First-principles data

formula; space group; system; theory; remark; result
Ba2La2NiAs4; P2/m; -; r²SCAN; -; theoretical band gap 0.00 eV
BaGeV2O8; C2/m; -; r²SCAN; -; "energy above hull 0.0 meV/atom; cohesive energy 5.76 eV/atom; density 4.15 g/cm³"
Zr2Ir6B; P4/mmm; -; r²SCAN; -; "states at the Fermi level per eV per atom of its element (Zr 4d) 0.082; states at the Fermi level per eV per atom of its element (Ir 5d) 0.49; states at the Fermi level per eV per atom of its element (B 2p) 0.043"
Ti6PtSb; Pm-3; -; r²SCAN; -; "shear modulus 73 GPa; Young's modulus 187 GPa"
In5GaN2As4; Cm; (010)-plane biaxial strain: -3%; GAM; -; "energy relative to the unstrained cell 14.86 meV/atom; mean in-plane stress, positive in tension -3.224 GPa"
SrB2O4; Pbcn; v_O center, 8d site (0.09, 0.24, 0.59); r2SCAN with HSE06 band edges; -; "zero phonon line (electron capture at charge +1) 3.42 eV; relaxation energy (electron capture at charge +1) 1.41 eV; mean phonon energy (electron capture at charge +1) 96 meV; lower bound on the Huang Rhys factor (electron capture at charge +1) 14.7; classical barrier to nonradiative capture (electron capture at charge +1) 0.71 eV; emission peak if radiative (electron capture at charge +1) 2.01 eV"
V6Al2C; Immm; -; r²SCAN; metallic, and in good metals electrons carry most of the heat; "electronic thermal conductivity by Wiedemann Franz at 300 K (PBEsol) 13 W/(m K); bulk over shear modulus 1.82; longitudinal sound speed 7.38 km/s; transverse sound speed 4.15 km/s; mean sound speed 4.62 km/s; Debye temperature 586 K; minimum lattice thermal conductivity 1.6 W/(m K)"
CaLa2ZrO6; R-3; -; r²SCAN; doubtful; electron effective mass 3.51 electron masses
cubic TiIr3(100)/orthorhombic CuSbS2(001); -; -; r2SCAN+rVV10 with HSE06 band edges; this method failed a lab check: a barrier's change between two metals on one substrate; "electron barrier 0.48 eV; hole barrier 1.16 eV"
Ru2HfSb; P4/mmm; -; r²SCAN; -; volume 16.6 Å³ per atom
MgCr2O2(PO4)2; P-1; -; r2SCAN+U; -; "Curie temperature 80 K; mean field temperature 331 K; Curie Weiss temperature 331 K; magnon bandwidth 169 meV; spin wave stiffness 52 meV Å²; exchange stiffness 0.52 pJ/m"
orthorhombic BaPbO3; -; -; HSE06; -; "theoretical least direct gap 0.50 eV; theoretical band gap with spin-orbit coupling 0.48 eV; theoretical least direct gap with spin-orbit coupling 0.48 eV"
AgTaO(SeO3)2; Cmcm; -; r2SCAN+rVV10; -; electron effective mass 1.40 electron masses
Gd2Fe3Ni7; C2/m; -; r²SCAN; -; volume 14.0 Å³ per atom
Fe3N2; Pbcm; -; r²SCAN; -; "electrons per atom (filled shells, Fe 3d) 6.4; band centre from the Fermi level (filled shells, Fe 3d) -3.50 eV; electrons per atom (filled shells, N 2p) 4.4; band centre from the Fermi level (filled shells, N 2p) -5.60 eV"
Ba4SI4; C2/m; -; r2SCAN+rVV10; -; states at Fermi level with spin-orbit coupling 0.52 per eV per atom